DFT results

[r²SCAN+rVV10] amorphous Ge32Se35Te33 (remark: a learned potential made the glass): specific heat capacity in the harmonic approximation at 500 K = 0.264 J g⁻¹ K⁻¹, specific heat capacity in the harmonic approximation at 600 K = 0.265 J g⁻¹ K⁻¹
[r²SCAN+rVV10] amorphous tin zirconium indium zinc oxide (Zr/(Sn+Zr+In+Zn) = 0.11, In/(Sn+Zr+In+Zn) = 0.09, Zn/(Sn+Zr+In+Zn) = 0.05) (remark: a learned potential made the glass): specific heat capacity in the harmonic approximation at 500 K = 0.452 J g⁻¹ K⁻¹, specific heat capacity in the harmonic approximation at 600 K = 0.467 J g⁻¹ K⁻¹
[r²SCAN+rVV10] amorphous ITO (In:Sn = 50:50) (remark: a learned potential made the glass): specific heat capacity in the harmonic approximation at 100 K = 0.159 J g⁻¹ K⁻¹, specific heat capacity in the harmonic approximation at 150 K = 0.234 J g⁻¹ K⁻¹, specific heat capacity in the harmonic approximation at 200 K = 0.292 J g⁻¹ K⁻¹, specific heat capacity in the harmonic approximation at 250 K = 0.335 J g⁻¹ K⁻¹, specific heat capacity in the harmonic approximation at 300 K = 0.366 J g⁻¹ K⁻¹, specific heat capacity in the harmonic approximation at 400 K = 0.405 J g⁻¹ K⁻¹
[r²SCAN+rVV10] amorphous HfSiON (28 at.% Hf, 8.4 at.% Si, 45.2 at.% O and 18.4 at.% N) (remark: a learned potential made the glass): specific heat capacity in the harmonic approximation at 500 K = 0.347 J g⁻¹ K⁻¹, specific heat capacity in the harmonic approximation at 600 K = 0.361 J g⁻¹ K⁻¹
[r²SCAN+rVV10] amorphous hafnium yttrium silicon oxide (Y/(Hf+Y+Si) = 0.26, Si/(Hf+Y+Si) = 0.24) (remark: a learned potential made the glass): specific heat capacity in the harmonic approximation at 500 K = 0.419 J g⁻¹ K⁻¹, specific heat capacity in the harmonic approximation at 600 K = 0.435 J g⁻¹ K⁻¹
[r²SCAN+rVV10] amorphous silicon aluminum boron oxide (Si₀.₇₉Al₀.₁₁B₀.₁O₁.₈₉₅) (remark: a learned potential made the glass; the cells have voids): specific heat capacity in the harmonic approximation at 500 K = 0.992 J g⁻¹ K⁻¹, specific heat capacity in the harmonic approximation at 600 K = 1.06 J g⁻¹ K⁻¹
[r²SCAN+rVV10] amorphous S-In (15 at.% In, balance S) (remark: a learned potential made the glass): specific heat capacity in the harmonic approximation at 500 K = 0.537 J g⁻¹ K⁻¹, specific heat capacity in the harmonic approximation at 600 K = 0.544 J g⁻¹ K⁻¹
[r²SCAN+rVV10] amorphous ITO (In:Sn = 63:37) (remark: a learned potential made the glass): specific heat capacity in the harmonic approximation at 500 K = 0.423 J g⁻¹ K⁻¹, specific heat capacity in the harmonic approximation at 600 K = 0.435 J g⁻¹ K⁻¹